C6H11I3N2 (P-1) was studied in r2SCAN+rVV10, where its electrons per atom (filled shells, C 2p) equals 2.9, its band centre from the valence band top (filled shells, C 2p) equals -5.63 eV, its electrons per atom (filled shells, H 1s) equals 0.7, its band centre from the valence band top (filled shells, H 1s) equals -6.01 eV, its electrons per atom (filled shells, N 2p) equals 2.9 and its band centre from the valence band top (filled shells, N 2p) equals -6.33 eV.
Within DFT (r2SCAN), Zr3NiAs2 (Pnma) is found to have an electrons per atom (filled shells, Zr 4d) of 3.2, a band centre from the Fermi level (filled shells, Zr 4d) of -2.30 eV, an electrons per atom (filled shells, Ni 3d) of 8.8, a band centre from the Fermi level (filled shells, Ni 3d) of -2.49 eV, an electrons per atom (filled shells, As 4s) of 1.5 and a band centre from the Fermi level (filled shells, As 4s) of -12.19 eV.
monoclinic L-histidine (C6H9N3O2) was studied in r2SCAN+rVV10, where its electrons per atom (filled shells, N 2p) equals 3.8 and its band centre from the valence band top (filled shells, N 2p) equals -5.79 eV.
Within DFT (r2SCAN), K2MgU3O11 (R-3c) is found to have an electrons per atom (filled shells, O 2p) of 4.6 and a band centre from the valence band top (filled shells, O 2p) of -2.41 eV.
Within DFT (r2SCAN), CaMnTi2N4 (Cmcm) is found to have an electrons per atom (filled shells, Mn 3d) of 5.3, a band centre from the Fermi level (filled shells, Mn 3d) of -3.31 eV, an electrons per atom (filled shells, Ti 3d) of 2.3, a band centre from the Fermi level (filled shells, Ti 3d) of -3.72 eV, an electrons per atom (filled shells, N 2p) of 4.3 and a band centre from the Fermi level (filled shells, N 2p) of -4.40 eV.
Within r2SCAN+rVV10, Tl2GeCl4 (I4/mmm) is found to have an electrons per atom (filled shells, Cl 3p) of 5.4 and a band centre from the valence band top (filled shells, Cl 3p) of -3.82 eV.
Ag2AuGe (C2/c) was studied in DFT (r2SCAN), where its electrons per atom (filled shells, Ag 4d) equals 9.8, its band centre from the Fermi level (filled shells, Ag 4d) equals -4.81 eV, its electrons per atom (filled shells, Au 5d) equals 9.7, its band centre from the Fermi level (filled shells, Au 5d) equals -4.88 eV, its electrons per atom (filled shells, Ge 4s) equals 1.7 and its band centre from the Fermi level (filled shells, Ge 4s) equals -8.47 eV.
Sr2GaIrO6 (P2_1/c) was studied in DFT (r2SCAN), where its electrons per atom (filled shells, Ga 4s) equals 0.4, its band centre from the valence band top (filled shells, Ga 4s) equals -8.08 eV, its electrons per atom (filled shells, Ga 4p) equals 0.7, its band centre from the valence band top (filled shells, Ga 4p) equals -5.63 eV, its electrons per atom (filled shells, Ir 5d) equals 6.4 and its band centre from the valence band top (filled shells, Ir 5d) equals -4.66 eV.
Within DFT (r2SCAN), SmGd3Al4O12 (Pm) is found to have an electrons per atom (filled shells, Sm 5d) of 1.2, a band centre from the valence band top (filled shells, Sm 5d) of -2.58 eV, an electrons per atom (filled shells, Gd 5d) of 1.2, a band centre from the valence band top (filled shells, Gd 5d) of -2.58 eV, an electrons per atom (filled shells, Gd 4f) of 7.1 and a band centre from the valence band top (filled shells, Gd 4f) of -2.29 eV.
Within r2SCAN+rVV10, GaSnS3 (P2_1) is found to have an electrons per atom (filled shells, S 3p) of 4.5 and a band centre from the Fermi level (filled shells, S 3p) of -3.69 eV.
Cu12GaAl3 (P4/mmm) was studied in DFT (r2SCAN), where its electrons per atom (filled shells, Cu 3d) equals 9.7, its band centre from the Fermi level (filled shells, Cu 3d) equals -3.51 eV, its electrons per atom (filled shells, Ga 4s) equals 1.4, its band centre from the Fermi level (filled shells, Ga 4s) equals -7.19 eV, its electrons per atom (filled shells, Ga 4p) equals 2.8 and its band centre from the Fermi level (filled shells, Ga 4p) equals -4.10 eV.
Within DFT (r2SCAN), La2AuGa2 (C2/m) is found to have an electrons per atom (filled shells, La 5d) of 2.0, a band centre from the Fermi level (filled shells, La 5d) of -1.99 eV, an electrons per atom (filled shells, La 4f) of 0.2, a band centre from the Fermi level (filled shells, La 4f) of -1.39 eV, an electrons per atom (filled shells, Au 5d) of 9.5 and a band centre from the Fermi level (filled shells, Au 5d) of -4.88 eV.
Within DFT (r2SCAN), Ce2TiReN6 (P21/c) is found to have an electrons per atom (filled shells, Re 5d) of 4.2, a band centre from the Fermi level (filled shells, Re 5d) of -5.29 eV, an electrons per atom (filled shells, N 2p) of 3.9 and a band centre from the Fermi level (filled shells, N 2p) of -3.58 eV.
Within DFT (r2SCAN), Ti4PtC2 (Cmcm) is found to have an electrons per atom (filled shells, Ti 3d) of 2.8, a band centre from the Fermi level (filled shells, Ti 3d) of -2.38 eV, an electrons per atom (filled shells, Pt 5d) of 8.8, a band centre from the Fermi level (filled shells, Pt 5d) of -4.29 eV, an electrons per atom (filled shells, C 2p) of 3.4 and a band centre from the Fermi level (filled shells, C 2p) of -3.21 eV.
Within DFT (r2SCAN), V4MoMn (P4/mmm) is found to have an electrons per atom (filled shells, V 3d) of 3.9, a band centre from the Fermi level (filled shells, V 3d) of -1.49 eV, an electrons per atom (filled shells, Mo 4d) of 5.5, a band centre from the Fermi level (filled shells, Mo 4d) of -2.20 eV, an electrons per atom (filled shells, Mn 3d) of 5.9 and a band centre from the Fermi level (filled shells, Mn 3d) of -2.09 eV.
Within r2SCAN+U, CoCmO3 (R-3c) is found to have an electrons per atom (filled shells, O 2p) of 4.9 and a band centre from the valence band top (filled shells, O 2p) of -3.06 eV.